Ag1 Ni4 Pt5 in P4/mmm was studied in PET-OMat-S (machine-learned potential), where its lowest zone-centre optic mode frequency (negative when imaginary) equals 36.80 1/cm.

Within r2SCAN, Cr1 Mo2 Pd6 Zn3 in Cmmm (remark: not the ground state) is found to have a lowest zone-centre optic mode frequency (negative when imaginary) of 90.23 1/cm.

Within HSE06, Ag2 Au1 In1 in P4mm is found to have a lowest zone-centre optic mode frequency (negative when imaginary) of 68.30 1/cm.

Within PBEsol, Ba1 Lu1 Te2 in R-3m is found to have a lowest zone-centre optic mode frequency (negative when imaginary) of 81.64 1/cm, a ρ_ab (phonon-limited, 300 K) of 22.71 μΩ cm, a phonon resistivity ρ_ph parallel to c at T = 300 K of 28.64 μΩ cm, a dimensionless electron–phonon coupling λ_el-ph of 0.279 and an electron mean free path λ (300 K) of 9.050 nm.